formula; symmetry; case; functional; remark; result
monoclinic BiInS₃; P2₁/m, monoclinic; Bi vacancy (V_Bi), in the growth that favours it most; r²SCAN+rVV10 with HSE06 band edges; -; formation energy with Fermi level at valence band top (charge -3) 4.28 eV
tetragonal Ag₃BiO₃; I4₁, tetragonal; Co-on-Bi substitution (Co_Bi), site 8b at 0.1 0.78 0.63, in equilibrium with the phases into which the crystal would decompose; r²SCAN with HSE06 band edges; further charges may be stable; "formation energy with Fermi level at valence band top (charge +2) 2.52 eV; formation energy with Fermi level at valence band top (charge +1) 1.57 eV; formation energy with Fermi level at valence band top (charge 0) 1.91 eV; formation energy with Fermi level at valence band top (charge -1) 3.30 eV; formation energy with Fermi level at valence band top (charge -2) 6.13 eV; formation energy with Fermi level at valence band top (charge -3) 8.25 eV"
monoclinic Ta₂O₃(TeO₃)₂; P2₁/c, monoclinic; interstitial Te (Teᵢ), in the growth that favours it most; r²SCAN with HSE06 band edges; further charges may be stable; "formation energy with Fermi level at valence band top (charge +6) -9.89 eV; formation energy with Fermi level at valence band top (charge +4) -7.54 eV; formation energy with Fermi level at valence band top (charge +3) -4.70 eV; formation energy with Fermi level at valence band top (charge +2) -2.57 eV; formation energy with Fermi level at valence band top (charge +1) 0.28 eV; formation energy with Fermi level at valence band top (charge 0) 3.07 eV"
monoclinic CdZnTe₂; Cm, monoclinic; interstitial H (Hᵢ), in the growth that favours it most; r²SCAN+rVV10 with HSE06 band edges; -; "formation energy with Fermi level at valence band top (charge +1) 1.22 eV; formation energy with Fermi level at valence band top (charge -1) 3.03 eV"
tetragonal barium copper sulfur fluoride (BaCuSF); P4/nmm, tetragonal; Pm-on-Cu substitution (Pm_Cu), in the growth that favours it most; r²SCAN with HSE06 band edges; further charges may be stable; "formation energy with Fermi level at valence band top (charge +2) 2.10 eV; formation energy with Fermi level at valence band top (charge +1) 3.76 eV; formation energy with Fermi level at valence band top (charge 0) 5.67 eV; formation energy with Fermi level at valence band top (charge -1) 8.04 eV; formation energy with Fermi level at valence band top (charge -2) 10.38 eV; formation energy with Fermi level at valence band top (charge -3) 13.19 eV"
cubic TiFeRuSi; F4̄3m, cubic; Sb-on-Si substitution (Sb_Si), in the growth that favours it most; r²SCAN with HSE06 band edges; -; "formation energy with Fermi level at valence band top (charge +1) 0.77 eV; formation energy with Fermi level at valence band top (charge 0) 2.14 eV"
trirutile-type lithium hexafluorogermanate; -; Sb-on-Ge substitution (Sb_Ge), in the growth that favours it most; r²SCAN with HSE06 band edges; -; "formation energy with Fermi level at valence band top (charge +1) -4.35 eV; formation energy with Fermi level at valence band top (charge -1) 6.80 eV"
orthorhombic CsErZnSe₃; Cmcm, orthorhombic; Er vacancy (V_Er), in the growth that favours it most; r²SCAN+rVV10 with HSE06 band edges; further charges may be stable; formation energy with Fermi level at valence band top (charge -3) 5.73 eV